Calculated properties

With r²SCAN, we obtain for Y3CP (C2/m) (remark: the magnetic order is undecided) a net magnetic moment μ of 0.08 μ_B/atom.
Calculations on 2H-CuScO2 (P63/mmc) with HSE06 yield a theoretical band gap Eg of 3.67 eV. Measurements on CuScO2 (phase not stated) find an optical gap of 3.3 eV.
Calculations on Ta3Si (I4/mmm) with vdW-DF-cx yield a volume per atom of 16.7 Å³ per atom.
With r²SCAN, we obtain for CrCoPt2 (P4/mmm) a net magnetic moment μ of 0.30 μ_B/atom.
With r²SCAN+rVV10, we obtain for Pnma NiSi(111) on Pnma PbBr2(001) a shortest nearest-neighbor distance across the interface of 2.33 Å and an interface dipole potential step ΔV of 0.19 eV.
With r²SCAN+U, we obtain for Ba2FeCmO6 (Fm-3m) an average Bader charge of Ba of 1.58 e, an average Bader charge of Fe of 1.96 e, a ⟨q_Bader⟩(Cm) of 2.22 e and an average Bader charge of O of -1.22 e.
With r²SCAN, we obtain for CuMn10N8 (C2/m) a shortest Mn–N bond length of 1.92 Å and a shortest Cu–N bond length of 1.96 Å.
With r²SCAN, we obtain for Nb3Ni5Sb5 (C2) a theoretical smallest direct gap including spin–orbit coupling (SOC) of 0.73 eV.
Calculations on Pa2AsON (P3m1) with r²SCAN yield a Drude plasma energy ħΩ_p of 0.51 eV, a Fermi-surface rms average of vF of 1.08 ×10⁵ m/s, a ρ·λ of 222 ×10⁻¹⁶ Ω m², a minimum plasma frequency of 0.42 eV, a largest principal plasma frequency of 0.65 eV and a ρ × λ (best axis) of 142 ×10⁻¹⁶ Ω m².
With r²SCAN + spin-orbit coupling, we obtain for free holes in Ca3SiO (Pm-3m) (remark: The undoped crystal's own electrons and holes change the coefficient by 10 μV/K or more up to 10¹⁸ per cm³ at 300 K, up to 10¹⁹ at 600 K and up to 10¹⁹ at 900 K, and the second set's often at heavier doping and lower temperature too. Those values hang on the gap, and on giving electrons and holes the same relaxation time. r2SCAN usually makes a gap too narrow. HSE06 gives these bands a gap of 0.46 eV) a Seebeck coefficient α for a doping density of 1e+18/cm³ at 900 K of 55 μV K⁻¹, a Seebeck coefficient α for a doping density of 1e+19/cm³ at 900 K of 141 μV K⁻¹, a Seebeck coefficient α for a doping density of 1e+20/cm³ at 900 K of 159 μV K⁻¹ and a Seebeck coefficient α for a doping density of 1e+21/cm³ at 900 K of 67 μV K⁻¹.
With r²SCAN, we obtain for Cs2Ti(IO3)6 (R-3) a theoretical band gap Eg of 3.07 eV.
With r²SCAN+U, we obtain for BaDyFe4O7 (P21) (remark: 4f levels left out) an energy above the convex hull of 45 meV/atom, a ρ_calc of 5.84 g/cc and a M_tot (excl. 4f) of 1 μB per formula unit.